Simulation summary

## triclinic C15H10Cl3HgN3O (P-1)
r²SCAN+rVV10 results
field gradient Vzz (O): -15.2 ×10²¹ V/m²
quadrupole coupling size (O): 9.43 MHz
highest NQR line (O): 2.81 MHz

## Y2CBr2 (R-3m)
r²SCAN and r²SCAN+rVV10 results
highest polar longitudinal frequency: 547 cm-1

## trigonal BrGaY (P-3m1)
r²SCAN+rVV10 results
nearest neighbours (Ga–Ga): 2.45 Å
nearest neighbours (Y–Ga): 2.91 Å
nearest neighbours (Y–Br): 2.94 Å

## orthorhombic BiGe11O48TaTi11 (Amm2)
DFT-HSE06 results
density: 5.66 g/cm³
energy above competing phases: 64 meV/atom

## Mo2SeS3 (P-6m2), holes
r²SCAN + spin-orbit coupling results
remark: The undoped crystal's own electrons and holes change the coefficient by 10 μV/K or more up to 10¹⁹ per cm³ at 900 K, and the second set's often at heavier doping and lower temperature too. Those values hang on the gap, and on giving electrons and holes the same relaxation time. r2SCAN usually makes a gap too narrow
Seebeck coefficient at 600 K (doping 1e+18 per cm³): 602 μV/K
Seebeck coefficient at 600 K (doping 1e+19 per cm³): 408 μV/K
Seebeck coefficient at 600 K (doping 1e+20 per cm³): 217 μV/K
Seebeck coefficient at 600 K (doping 1e+21 per cm³): 78 μV/K

## monoclinic CuIn3Sn (C2/m)
DFT-r2SCAN results
interband ε2 (3 eV): 8.1
interband ε2 (5 eV): 2.6

## trigonal FO8PaS2 (P-3m1)
DFT-r2SCAN results
hole mass (in the ab plane): 3.4 m_e
hole mass (along c): 14 m_e

## tetragonal AuCuHf (I4mm)
DFT-r2SCAN results
net spin moment (with spin-orbit coupling): 0.28 μB per formula unit

## tetragonal Pt6TaV (P4/mmm)
DFT-r2SCAN results
reflectance (450 nm): 60 %
reflectance (550 nm): 57 %
reflectance (633 nm): 58 %
reflectance (650 nm): 57 %

## tetragonal GaHfMg2Rh4 (P4/mmm)
DFT-r2SCAN results
elastic constant (C11): 283 GPa
elastic constant (C12): 108 GPa
elastic constant (C13): 119 GPa
elastic constant (C33): 282 GPa
elastic constant (C44): 84.9 GPa
elastic constant (C66): 91.3 GPa

## triclinic Cu2O6RhTe (P-1)
DFT-r2SCAN results
electron density of states mass: 3.7 m_e
effective density of conduction states at 300 K: 1.8e+20 per cm³
distance to the next conduction band of its spin: 0.06 eV
distance to the conduction bottom of the other spin: 0.57 eV
hole mass: 4.9 m_e
hole density of states mass: 4.9 m_e

## orthorhombic Mg2PdPt (Cmmm)
DFT-r2SCAN results
mean Bader charge (Mg): 1.60 e
mean Bader charge (Pd): -1.33 e
mean Bader charge (Pt): -1.88 e

## monoclinic LaN6Y5 (C2/m)
DFT-r2SCAN results
highest polar longitudinal frequency: 540 cm-1

## monoclinic As2BaMnO8 (C2/m), 600 K
r²SCAN+U results
median speed (heat carriers along the worst direction): 1.8 km/s
median lifetime (heat carriers along the worst direction): 1.7 ps

## NdCoB5O10 (P21/c)
r²SCAN+U results
electron density of states mass: 25 m_e
effective density of conduction states at 300 K: 3.2e+21 per cm³
distance to the next conduction band of its spin: 0.00 eV
distance to the conduction bottom of the other spin: 1.92 eV
hole mass: 30 m_e
hole density of states mass: 11 m_e

## monoclinic CuS3ScSn (P21/m)
DFT-r2SCAN results
hole mass (at 7° from c): 0.46 m_e
hole mass (at 7° from the normal to the bc plane): 0.77 m_e
hole mass (along b): 1.7 m_e